With r²SCAN, we obtain for KTlI2 (R3m) an εs of 9.3.
Calculations on Fe2Pt2Cu3 (C2/m) with r²SCAN yield a Bader volume averaged over Fe sites of 10.5 Å^3, a Bader volume averaged over Pt sites of 18.2 Å^3 and a Bader volume averaged over Cu sites of 11.1 Å^3.
Calculations on Zn3Al24O40 (Cm) with r2SCAN, harmonic yield a highest phonon frequency calculated with r2SCAN of 897 1/cm, a lowest r2SCAN phonon frequency at zone-boundary points q = G/2 (negative if imaginary) of 30 1/cm, a ratio of the frequencies just above and just below the lowest phonon gap in r2SCAN (1 for a gapless spectrum) of 1.01 and a volumetric lattice heat capacity CV/V at 298 K from r2SCAN harmonic phonons of 2.892 MJ/(m³·K).
Calculations on Yb2FeC4 (Ibam) with r²SCAN yield an occupied C 2p band centre relative to EF of -4.86 eV.
With r²SCAN, we obtain for ZnGeAsP (Cc) an elastic constant C11 of 150 GPa, an elastic constant C12 of 25.6 GPa, an elastic constant C13 of 54.7 GPa, an elastic constant C22 of 150 GPa, an elastic constant C23 of 54.7 GPa and an elastic constant C33 of 122 GPa.
With rVV10, we obtain for COS (R3m) (at 3 GPa) a wavenumber of the lowest-lying optical phonon at the Brillouin zone centre (negative if imaginary) of 153.7 1/cm.
With r²SCAN, we obtain for HfTiIr (Imma) an unscreened free-carrier plasma energy ħω_p of 3.59 eV, a lowest bare plasma energy over all polarisations of 3.20 eV, a lowest plasmon frequency of 15.77 eV, an opaque-surface solar absorptance α_sol of 43 %, a luminous transmittance of a 10 nm thick film of 22 % and a width of the hyperbolic region of 0.00 eV.
With r²SCAN, we obtain for Cr2Cu5Ga3 (Pmmm) a volume per atom of 13.1 Å^3/atom.